Formula; Symmetry; System; Functional; Remark; Result
SrLa2Te3; P-3m1; -; r²SCAN+rVV10; -; volume 34.7 Å3/atom
Cr4GeS8; F-43m; -; r²SCAN; -; "rigidity modulus 40 GPa; Young's modulus 99 GPa"
ScPt6Al; P4/mmm; neutral Pt-on-Al antisite, 32-atom cell; r²SCAN; -; "average outward relaxation of the first-neighbor shell around the defect 0.025 Å; maximum host-atom displacement 0.040 Å"
In6S7; P21/m; -; HSE06 + spin-orbit coupling; -; "intrinsic thermopower at 600 K -82 μV/K; intrinsic thermopower at 900 K -92 μV/K"
Mg8Ag2Sn; Imm2; -; r²SCAN; -; "second-order elastic constant C44 19.5 GPa; second-order elastic constant C55 24.5 GPa; second-order elastic constant C66 18.9 GPa"
Li4Ba3Si2N6; C2/m; -; r²SCAN; -; "ΔE_hull 20 meV atom⁻¹; cohesion energy 4.34 eV per atom; density 4.79 g/cm3"
Nb4RuGe3; I4/mcm; -; r²SCAN; -; "rigidity modulus 91 GPa; Young's modulus 237 GPa"
NbMnRuGa; F-43m; -; r²SCAN; -; "second-order elastic constant C11 211 GPa; second-order elastic constant C12 159 GPa; second-order elastic constant C44 107 GPa"
Lu2RhNi3; R-3m; -; PET-OMat-S (machine-learned potential); -; formation energy -0.60 eV per atom
AgAuF6; R-3; electrons; r²SCAN + spin-orbit coupling; The undoped crystal's own electrons and holes change the coefficient by 10 μV/K or more up to 10¹⁸ per cm³ at 600 K and up to 10¹⁹ at 900 K, and the second set's often at heavier doping and lower temperature too. Those values, of which some even have their sign reversed, hang on the gap, and on giving electrons and holes the same relaxation time. r2SCAN usually makes a gap too narrow. HSE06 gives these bands a gap of 1.39 eV; "peak τ-scaled power factor σS²/τ at 300 K 26 ×10¹⁰ W/(m K² s); peak τ-scaled power factor σS²/τ at 600 K 65 ×10¹⁰ W/(m K² s); peak τ-scaled power factor σS²/τ at 900 K 89 ×10¹⁰ W/(m K² s)"
B2 BaS; -; at 3 gigapascals; GLLB-SC; -; electron band mass 0.38 m₀
LaMg4Ag2; P42/mnm; -; r²SCAN; -; "bare plasma frequency ωpl 3.71 eV; rms Fermi velocity ⟨v_F²⟩^(1/2) 5.23 ×10⁵ m/s; ρλ 21.1 ×10⁻¹⁶ Ω m²; ωp,min 3.37 eV; ħω_p (max) 4.30 eV; ρ0λ along the best axis 16.0 ×10⁻¹⁶ Ω m²"
LaCu2O4; I41/a; -; r²SCAN; without LO-TO splitting; highest Γ-point phonon frequency 620 1/cm
MnTaMoO6; P42nm; -; r²SCAN + spin-orbit coupling; -; "Mn orbital moment for magnetization along the c axis -0.006 μB; Mo orbital moment for magnetization along the c axis -0.045 μB; orbital magnetic moment of manganese with spins along the a axis -0.003 μB; orbital magnetic moment of molybdenum with spins along the a axis -0.043 μB"
Co2Pd3; C2/m; -; r²SCAN; -; "density of states N(E) averaged over approximately EF ± 0.2 eV 0.775 states/eV per atom; spin polarization ratio near the Fermi energy -71.54 %; largest local magnetic moment (spin contribution) 2.160 μB"
Ba2AuZn6Al; C2/m; -; r²SCAN; -; "real part of the dielectric function at 633 nm -10; imaginary permittivity ε″ at 633 nm 21"